Calculated properties

| Compound | Space group | Method | Remark | Result |
|---|---|---|---|---|
| CrNbN2 | P4/mmm | PW91 | another spin order may be lower | magnetic moment per formula unit 2.32 μB |
| Tl4Cu3F10 | I4/mmm | DFT-r2SCAN | - | magnetic moment per formula unit 3.00 μB |
| iridium manganese silicide Ir₂MnSi | No. 139 | DFT-r2SCAN | - | total moment μ_tot 0.00 μB per formula unit |
| copper iridium oxide Cu₂IrO₄ | No. 2 | DFT-r2SCAN | - | total magnetic moment per formula unit 0.05 μB |
| titanium bismuth arsenide Ti₆Bi₂As | No. 189 | DFT-r2SCAN | - | total moment μ_tot 0.00 μB per formula unit |
| A-site-ordered perovskite BaLaCo₂O₆ | No. 123 | r²SCAN+U | - | total magnetic moment per formula unit 0.00 μB |
| Ba₂CoTeO₆ | No. 164 | DFT-r2SCAN | - | net moment 0.00 μB/formula unit |
| rubidium thallium protactinium selenide Rb₂TlPa₃Se₈ | No. 8 | r²SCAN+rVV10 | - | total magnetization per formula unit 0.00 μ_B |
| cesium hexabromopalladate | No. 164 | rev-vdW-DF2 | - | magnetic moment per formula unit 0.00 μB |
| rubidium sodium zinc arsenide RbNa₂Zn₃As₃ | No. 129 | DFT-r2SCAN | - | magnetic moment 0.00 μB per formula unit |
| Zr₂MnIr intermetallic | No. 123 | DFT-r2SCAN | - | total magnetic moment per formula unit 0.00 μB |
| BaCoGa₆ intermetallic | No. 123 | DFT-r2SCAN | - | total magnetic moment 0.00 μB/formula unit |